r²SCAN gives V₄GaSnC₂ [P6̄m2] (remark: the magnetic order is undecided) a net moment of 0.00 μB/formula unit. GGA-PBE predicts that VTaO₄ [Cmmm] (remark: other calculations of this phase find no net moment) has a net moment of 1.97 μB/formula unit. r²SCAN predicts that Ni₂Pd₅Cu₄Au [P3̄m1] (remark: the magnetic order is undecided) has a magnetic moment per formula unit of 2.79 μB. GGA-PBEsol predicts that CaYNiGa3 [P-4m2] has a magnetic moment per formula unit of 0.00 μB. r²SCAN+rVV10 predicts that BaBi₃ [C2/m] has a magnetic moment of 0.00 μB/formula unit. HSE06+D3 predicts that GeSe₂ [Fdd2] has a net magnetic moment of 0.00 μB per formula unit. HSE12 predicts that Fe2Ni [P-3m1] has a total spin moment of 7.76 μB per formula unit. SCAN gives Fe₆SiGe₂ [P6̄2m] a magnetic moment of 13.03 μB/formula unit. HSE06+D3 predicts that Al2BiP [I-42d] has a magnetic moment of 0.00 μB per formula unit. r²SCAN gives Ca6La6ScGa6Al6Hf6SbO48 [P1] a total spin moment of 0.00 μB per formula unit. r²SCAN predicts that VCr3F12 [I4/mmm] (remark: another spin order may be lower) has a magnetic moment of 4.99 μB per formula unit. GGA-PBE predicts that V₃CrO₈ [C2/m] has a magnetic moment of 5.00 μB/formula unit. r²SCAN predicts that AgAl₅ [P6₃/mmc] has a net moment m per formula unit of 0.00 μ_B. r²SCAN+U gives Ag₂VO₄ [C2/m] a total spin moment of 0.00 μB per formula unit. HSE06+D3 predicts that Bi₄Te₅S [R3̄m] has a magnetic moment of 0.00 μB/formula unit. r²SCAN+rVV10 gives Sr₂RuC₁₈H₁₈Cl₆ [P3̄] a net moment per formula unit of 0.00 μB. r²SCAN predicts that Sr4ZrN4 [P-1] has a total spin moment of 0.00 μB per formula unit. r²SCAN+rVV10 predicts that CoAsS [P2₁3] has a net magnetic moment of 0.00 μB per formula unit. r²SCAN predicts that BaSrBiScO₆ [I4̄] has a net magnetisation of 0.00 μB per formula unit. r²SCAN predicts that Co₂Al₂Ge [P3m1] has a net moment m per formula unit of 0.00 μ_B. GGA-PBEsol predicts that TaVCo6 [Pmm2] (remark: another spin order may be lower) has a magnetic moment per formula unit of 2.90 μB. DFT-LDA gives CoCdCr₄O₈ [F4̄3m] (remark: not the ground state) a magnetic moment of 14.77 μB per formula unit. r²SCAN gives Sr2CaO3 [P-3m1] a magnetic moment per formula unit of 0.00 μB. r²SCAN gives Ni2GaAlSi [P3m1] a magnetic moment of 0.00 μB/formula unit. r²SCAN+D4 gives CN₂S₂Cl₂ [P2/c] a net moment of 0.00 μB/formula unit. GGA-PBEsol predicts that cubic Laves phase TaCo₂ has a magnetic moment of 0.57 μB per formula unit. r²SCAN predicts that LiPbBr₃ [Cmcm] has a net magnetic moment of 0.00 μB/formula unit. HSE gives LaScW₂N₆ [C2/c] a net magnetic moment of 0.00 μB/formula unit. r²SCAN predicts that Sc₂SnO₅ [Amm2] has a magnetic moment of 0.00 μB per formula unit. r²SCAN predicts that CoNi₂Cu [P4/mmm] has a total magnetic moment of 3.09 μB per formula unit. r²SCAN gives LiCaAsO₄ [P31c] a net magnetisation of 0.00 μB per formula unit. WC gives V₄FeS₈ [F4̄3m] a net moment of 10.00 μB/formula unit.